Computed values

Crystal & Space group & Theory & Result \\
\hline
WMoIrRh & Pmmm & DFT-r2SCAN & cell volume 58.74 Å³; number of atoms in the cell 4; volume per atom 14.69 Å³ \\
InSnBi & Pnma & MACE-MPA-0 (machine-learned potential) & cell volume 360.7 Å³; number of atoms in the cell 12 \\
TaSi & Immm, #71 & DFT-r2SCAN & cell volume 131.0 Å³; number of formula units Z 4; volume per atom 16.37 Å³ \\
BiSbSe2Te & R3m, #160 & revPBE+D3 & cell volume (hexagonal axes) 443.0 Å³; number of atoms in the cell 15; volume per atom 29.53 Å³ \\